Crystal; Space group; System; Functional; Remark; Result; experimental value
cubic Cu3SbS4; P-43m; -; optB88-vdW; -; DOS within ~0.2 eV of EF 0.391 states/eV per atom; -
hexagonal AgPdZr; P6_3/mmc; -; SCAN+rVV10; -; DOS within ~0.2 eV of EF 0.657 states/eV per atom; -
rhombohedral AgPd3Ca2; R-3m; -; WC; -; DOS within ~0.2 eV of EF 0.430 states/eV per atom; -
hexagonal Au2Nb; P6/mmm; -; SCAN; -; "DOS within ~0.2 eV of EF 0.290 states/eV per atom; average Fermi velocity 6.663 10⁵ m/s"; -
orthorhombic FePt (iron platinum); Amm2; -; DFT-r2SCAN; -; "DOS within ~0.2 eV of EF 0.552 states/eV per atom; spin polarisation in the vicinity of the Fermi level -45.41 %; largest local magnetic moment (spin contribution) 3.272 Bohr magnetons"; FePt (CuAuI type, P4/mmm): ordered moment 2.8 μB (for Fe, 300 K, ordered, moment parallel to c, neutron diffraction)
monoclinic Ti2Ta2CN3; Pm; in the unit cell of Ta2W2CN3; DFT (LDA); -; "DOS within ~0.2 eV of EF 0.728 states/eV per atom; largest local magnetic moment (spin contribution) 0.000 Bohr magnetons"; -
orthorhombic Ga4Pt2AlSr; Amm2; -; DFT-HSE06; -; DOS within ~0.2 eV of EF 0.310 states/eV per atom; -
trigonal AlMn2Si2; P-3m1; -; DFT-HSE06; not the ground state; "DOS within ~0.2 eV of EF 0.267 states/eV per atom; spin polarisation in the vicinity of the Fermi level -36.33 %; elastic tensor component C11 124.2 GPa; elastic tensor component C12 113.7 GPa; elastic tensor component C13 19.47 GPa; elastic tensor component C33 348.7 GPa"; -
cubic AlZnPdTi; F-43m; (110) surface, 10.9 Å slab; DFT-r2SCAN; -; DOS within ~0.2 eV of EF 0.356 states/eV per atom; -
tetragonal In3PtLa; I4mm; -; DFT-HSE06; -; DOS within ~0.2 eV of EF 0.409 states/eV per atom; -
tetragonal HgHf5; P4/mmm; -; WC; -; DOS within ~0.2 eV of EF 1.198 states/eV per atom; -
tetragonal CuIr5; P4/mmm; -; DFT-HSE06; -; DOS within ~0.2 eV of EF 0.689 states/eV per atom; -
monoclinic Pb2RuSrO6; P2_1/c; (001) surface, 12.4 Å slab; DFT-HSE06; -; "DOS within ~0.2 eV of EF 0.081 states/eV per atom; spin polarisation in the vicinity of the Fermi level -59.91 %; largest local magnetic moment (spin contribution) 1.689 Bohr magnetons"; -
epsilon-titanium monoxide; -; -; GFN1-xTB (tight binding); -; DOS within ~0.2 eV of EF 0.828 states/eV per atom; -
TiPdZnIn; F-43m; -; r2SCAN+D3(BJ)-ATM+SOC; -; "DOS within ~0.2 eV of EF 0.496 states/eV per atom; average Fermi velocity 4.121 10⁵ m/s"; -
triclinic Ag6Au2Mn; P-1; -; DFT-HSE06; -; "DOS within ~0.2 eV of EF 0.253 states/eV per atom; spin polarisation in the vicinity of the Fermi level -7.20 %; largest local magnetic moment (spin contribution) 4.550 Bohr magnetons"; -